Computed values

r2SCAN run on Co5Be4Si [#83] finished: unit cell volume (10 atoms) = 88.20 Å³, volume per atom = 8.820 Å³
r2SCAN run on ε-tantalum(III) nitride [#189] finished: unit cell volume = 68.16 Å³, number of atoms in the cell = 6
r2SCAN run on BeMoO3 [#4] finished: unit cell volume = 751.2 Å³, number of formula units Z = 16
r2SCAN run on Li4Bi4Se3S [Cm] finished: unit cell volume = 641.9 Å³, number of formula units Z = 2
PBEsol run on Cd2ZnS2Se [#119] finished: unit cell volume = 286.2 Å³, number of formula units Z = 2, volume per atom = 23.85 Å³
r2SCAN run on Na4Y3ScS8 [#166] finished: unit cell volume (hexagonal axes) = 1058 Å³, number of formula units Z = 3
r2SCAN run on ZrTi3Re8 [P3m1] finished: unit cell volume = 197.2 Å³, number of formula units Z = 1
r2SCAN run on Al2Ga2SbAs3 [#25] finished: unit cell volume = 194.6 Å³, number of atoms in the cell = 8
SevenNet-l3i5 (machine-learned potential) run on ZrGeTe4 [#36] finished: unit cell volume (Z = 4) = 768.8 Å³
r2SCAN run on W2MoAl [#40] finished: unit cell volume (Z = 4) = 244.5 Å³, volume per atom = 15.28 Å³
r2SCAN run on Be5Pt [#216] finished: unit cell volume = 212.0 Å³, number of atoms in the cell = 24
rVV10 run on AlB2N3 [#155] finished: unit cell volume (hexagonal axes) = 376.9 Å³, number of atoms in the cell = 36, volume per atom = 10.47 Å³
PBE+D3(BJ) run on ZrMoS4 [#59] finished: unit cell volume (12 atoms) = 227.8 Å³, volume per atom = 18.98 Å³
PET-OMAD-S (machine-learned potential) run on Pb2Ge2PAs3 [#5] finished: unit cell volume = 406.0 Å³, number of atoms in the cell = 16
AM05 run on HfTiMoZn [F-43m] finished: unit cell volume (16 atoms) = 261.9 Å³
PBEsol run on LaMn2Sn2N [Cmmm] finished: unit cell volume (12 atoms) = 210.3 Å³, volume per atom = 17.52 Å³